O6 Sr2 Ti1 Zr1 (C2/m), neutral titanium on the zirconium site (Ti_{Zr}), 40-atom supercell, referenced to the pure elements; SevenNet-l3i5 (machine-learned potential); formation energy: 0.6 eV
Ge1 Li2 Lu2 Pd2 Si1 (P3m1), superlattice with 3/3 periodicity; PBEsol; effective mass of electrons: 0.36 m₀
niobium digermanide (I4/mmm); HISS+SOC (remark: without LO-TO splitting); highest-frequency Γ mode without LO–TO splitting: 225 cm-1
La1 Pt2 Sc1 Si2 (P-3m1); r2SCAN; per-atom electron population of the occupied La(5d) states: 2.0; barycentre of the filled part of the La 5d band referenced to the Fermi energy: -2.55 eV; per-atom electron population of the occupied La(4f) states: 0.2; barycentre of the filled part of the La 4f band referenced to the Fermi energy: -1.88 eV; per-atom electron population of the occupied Sc(3d) states: 1.9; barycentre of the filled part of the Sc 3d band referenced to the Fermi energy: -2.87 eV
Cu1 Ga1 Hg2 S4 (I-4), copper on the mercury site (Cu_{Hg}), 2b site (0, 0, 0.5), under growth conditions most favorable to the defect; r²SCAN with HSE06 band edges; energy of formation for net charge 0 with the electron chemical potential at the VBM: 0.72 eV; energy of formation for net charge -1 with the electron chemical potential at the VBM: 0.83 eV
FeNi (I41/amd); r2SCAN; Drude plasma energy ħΩ_p: 6.84 eV; r.m.s. Fermi speed: 4.75 ×10⁵ m/s; ρλ: 8.14 ×10⁻¹⁶ Ω m²; plasma frequency along the direction where it is lowest: 6.82 eV; ω_p,max: 6.89 eV; figure of merit ρλ along the optimal transport axis: 7.51 ×10⁻¹⁶ Ω m²
CuAu-ordered copper aluminum selenide (P-4m2); rVV10 (remark: without LO-TO splitting); highest-frequency Γ mode without LO–TO splitting: 353 cm-1
half-Heusler zirconium nickel stannide; rVV10; compression modulus: 118 GPa
(310)-oriented Au1 K2 Sb1 surface (Cmcm), Sb-terminated, with 2 K beneath, from the bulk band edges; r²SCAN+rVV10; CBM depth below vacuum: 1.8 eV
Cu5 Ta1 (P4/mmm); rMS-RPBEl; DOS near E_F (about ±0.2 eV): 0.488 states/eV per atom
Ca2 Ir1 Zn1 (R3m); r²SCAN+rVV10; volume: 28 Å³/atom
Ba3 O9 U2 Y1 (Cm); r²SCAN+U; effective mass of electrons: 18.00 m₀